{"formula": "Pd6Zn5Al", "sg": "Immm", "xc": "r2SCAN meta-GGA", "energy above hull (E_hull) [meV atom⁻¹]": 4, "cohesion energy [eV per atom]": 3.61, "N(EF) [per eV per atom]": 0.24, "band-structure Sommerfeld coefficient γ_band [mJ/(mol K²)]": 6.7, "density [g/cc]": 9.84}
{"formula": "Zr2SnO6", "sg": "Pbcn", "xc": "PET-MAD, harmonic, on a structure that the potential relaxed and DFT didn't", "upper edge divided by lower edge of the lowest-frequency gap in the phonon spectrum computed with a machine-learning force field (1 without a gap)": 1, "zero-point vibrational energy (ZPVE) from a machine-learning interatomic potential [meV atom⁻¹]": 67.5, "vibrational entropy at 298 K by a learned potential [J/(mol K)]": 166.5}
{"formula": "EuAu2(SO4)4", "sg": "C2/m", "xc": "r2SCAN meta-GGA", "energy above hull (E_hull) [meV atom⁻¹]": 0.0, "cohesion energy [eV per atom]": 4.26, "N(EF) [per eV per atom]": 0.31, "band-structure Sommerfeld coefficient γ_band [mJ/(mol K²)]": 16.8, "density [g/cc]": 4.62, "heat of formation with spin-orbit effects included [eV per atom]": -1.385}
{"formula": "PtNi2", "sg": "I41/amd", "xc": "PBEsol+DMFT", "coefficient of the T-linear term in the electronic heat capacity [mJ/(mol K²)]": 27.723}
{"formula": "FeAsP", "sg": "Pmn21", "xc": "r2SCAN meta-GGA", "phonon contribution to the entropy (T = 50 K) [J/(mol K)]": 1.8, "phonon contribution to the entropy (T = 100 K) [J/(mol K)]": 11.7, "phonon contribution to the entropy (T = 200 K) [J/(mol K)]": 39.3, "phonon contribution to the entropy (T = 298 K) [J/(mol K)]": 62.7, "phonon contribution to the entropy (T = 600 K) [J/(mol K)]": 110.7, "phonon contribution to the entropy (T = 1000 K) [J/(mol K)]": 147.9}
{"formula": "Sc6SiAs2S3", "sg": "C2/m", "xc": "r2SCAN meta-GGA", "energy above hull (E_hull) [meV atom⁻¹]": 18, "cohesion energy [eV per atom]": 5.36, "N(EF) [per eV per atom]": 0.29, "band-structure Sommerfeld coefficient γ_band [mJ/(mol K²)]": 8.2, "density [g/cc]": 3.92}
{"formula": "MnCoB2", "sg": "Pmn21", "xc": "r2SCAN meta-GGA", "energy above hull (E_hull) [meV atom⁻¹]": 43, "cohesion energy [eV per atom]": 5.42, "N(EF) [per eV per atom]": 0.27, "band-structure Sommerfeld coefficient γ_band [mJ/(mol K²)]": 2.60, "density [g/cc]": 7.02}
{"formula": "Sc3SbTe2", "sg": "C2/c", "xc": "r2SCAN+rVV10", "energy above hull (E_hull) [meV atom⁻¹]": 41, "cohesion energy [eV per atom]": 4.68, "N(EF) [per eV per atom]": 0.56, "band-structure Sommerfeld coefficient γ_band [mJ/(mol K²)]": 7.92, "density [g/cc]": 5.62, "heat of formation with spin-orbit effects included [eV per atom]": -1.264}
{"formula": "Pd2PtZn3", "sg": "P4/mmm", "xc": "r2SCAN meta-GGA", "energy above hull (E_hull) [meV atom⁻¹]": 6, "cohesion energy [eV per atom]": 3.66, "N(EF) [per eV per atom]": 0.19, "band-structure Sommerfeld coefficient γ_band [mJ/(mol K²)]": 2.64, "density [g/cc]": 11.94, "heat of formation with spin-orbit effects included [eV per atom]": -0.596}
{"formula": "Ti2PdAl3", "sg": "P63/mmc", "xc": "r2SCAN meta-GGA", "energy above hull (E_hull) [meV atom⁻¹]": 0.0, "cohesion energy [eV per atom]": 4.67, "N(EF) [per eV per atom]": 0.52, "band-structure Sommerfeld coefficient γ_band [mJ/(mol K²)]": 7.32, "density [g/cc]": 4.98}
{"formula": "ScZrPt2", "sg": "Cmcm", "xc": "r2SCAN meta-GGA", "energy above hull (E_hull) [meV atom⁻¹]": 30, "cohesion energy [eV per atom]": 6.50, "N(EF) [per eV per atom]": 0.53, "band-structure Sommerfeld coefficient γ_band [mJ/(mol K²)]": 5.04, "density [g/cc]": 11.88, "heat of formation with spin-orbit effects included [eV per atom]": -1.219}
{"formula": "CoNi12Al3", "sg": "P4/mmm", "xc": "r2SCAN meta-GGA", "energy above hull (E_hull) [meV atom⁻¹]": 6, "cohesion energy [eV per atom]": 4.77, "N(EF) [per eV per atom]": 0.58, "band-structure Sommerfeld coefficient γ_band [mJ/(mol K²)]": 21.9, "density [g/cc]": 8.05}
{"formula": "Ag3CrSe4", "sg": "P-43m", "xc": "r2SCAN+rVV10", "phonon contribution to the entropy (T = 50 K) [J/(mol K)]": 87.2, "phonon contribution to the entropy (T = 100 K) [J/(mol K)]": 167.2, "phonon contribution to the entropy (T = 200 K) [J/(mol K)]": 280.8, "phonon contribution to the entropy (T = 298 K) [J/(mol K)]": 355.2, "phonon contribution to the entropy (T = 600 K) [J/(mol K)]": 492.0, "phonon contribution to the entropy (T = 1000 K) [J/(mol K)]": 592.8}
{"formula": "MnFe6Ga", "sg": "P-6m2", "xc": "r2SCAN meta-GGA", "energy above hull (E_hull) [meV atom⁻¹]": 118, "cohesion energy [eV per atom]": 4.21, "N(EF) [per eV per atom]": 0.67, "band-structure Sommerfeld coefficient γ_band [mJ/(mol K²)]": 12.72, "density [g/cc]": 7.87}
{"formula": "VCo2Ni", "sg": "R-3m", "xc": "r2SCAN meta-GGA", "phonon contribution to the entropy (T = 50 K) [J/(mol K)]": 3.2, "phonon contribution to the entropy (T = 100 K) [J/(mol K)]": 22.0, "phonon contribution to the entropy (T = 200 K) [J/(mol K)]": 67.2, "phonon contribution to the entropy (T = 298 K) [J/(mol K)]": 101.6, "phonon contribution to the entropy (T = 600 K) [J/(mol K)]": 167.6, "phonon contribution to the entropy (T = 1000 K) [J/(mol K)]": 218.0}
{"formula": "V4CrMn", "sg": "P4/mmm", "case": "ε_biax = +2.4% in the (100) plane", "xc": "PBEsol+DMFT", "coefficient of the T-linear term in the electronic heat capacity [mJ/(mol K²)]": 15.108}
{"formula": "Hf6PdTe2", "sg": "P-62m", "xc": "r2SCAN meta-GGA", "energy above hull (E_hull) [meV atom⁻¹]": 60, "cohesion energy [eV per atom]": 5.70, "N(EF) [per eV per atom]": 0.47, "band-structure Sommerfeld coefficient γ_band [mJ/(mol K²)]": 9.99, "density [g/cc]": 12.56, "heat of formation with spin-orbit effects included [eV per atom]": -0.496}
{"formula": "Y3Mg3PdZn2", "sg": "P-62m", "xc": "r2SCAN meta-GGA", "energy above hull (E_hull) [meV atom⁻¹]": 13, "cohesion energy [eV per atom]": 3.15, "N(EF) [per eV per atom]": 1.03, "band-structure Sommerfeld coefficient γ_band [mJ/(mol K²)]": 21.78, "density [g/cc]": 4.74}
{"formula": "Mn", "sg": "Pm-3n", "xc": "PBEsol+DMFT", "coefficient of the T-linear term in the electronic heat capacity [mJ/(mol K²)]": 8.526, "experiment": "Mn (cubic): Sommerfeld coefficient = 14 mJ/(mol K²)"}
{"formula": "BaNiIn", "sg": "P-6m2", "xc": "PBEsol+DMFT", "coefficient of the T-linear term in the electronic heat capacity [mJ/(mol K²)]": 7.086}
{"formula": "Ta4Cu2N", "sg": "Fd-3m", "xc": "r2SCAN meta-GGA", "energy above hull (E_hull) [meV atom⁻¹]": 0.0, "cohesion energy [eV per atom]": 6.84, "N(EF) [per eV per atom]": 0.48, "band-structure Sommerfeld coefficient γ_band [mJ/(mol K²)]": 7.91, "density [g/cc]": 14.67, "heat of formation with spin-orbit effects included [eV per atom]": -0.499}
{"formula": "YRh2Ga3", "sg": "P6/mmm", "xc": "r2SCAN meta-GGA", "energy above hull (E_hull) [meV atom⁻¹]": 62, "cohesion energy [eV per atom]": 4.71, "N(EF) [per eV per atom]": 0.57, "band-structure Sommerfeld coefficient γ_band [mJ/(mol K²)]": 7.98, "density [g/cc]": 8.25}
{"formula": "Hf2InP", "sg": "R-3m", "xc": "r2SCAN meta-GGA", "energy above hull (E_hull) [meV atom⁻¹]": 74, "cohesion energy [eV per atom]": 5.44, "N(EF) [per eV per atom]": 0.31, "band-structure Sommerfeld coefficient γ_band [mJ/(mol K²)]": 2.92, "density [g/cc]": 10.14, "heat of formation with spin-orbit effects included [eV per atom]": -0.815}
{"formula": "Sr2AgSn3", "sg": "Fmmm", "xc": "r2SCAN meta-GGA", "energy above hull (E_hull) [meV atom⁻¹]": 12, "cohesion energy [eV per atom]": 3.29, "N(EF) [per eV per atom]": 0.24, "band-structure Sommerfeld coefficient γ_band [mJ/(mol K²)]": 3.48, "density [g/cc]": 5.71, "heat of formation with spin-orbit effects included [eV per atom]": -0.581}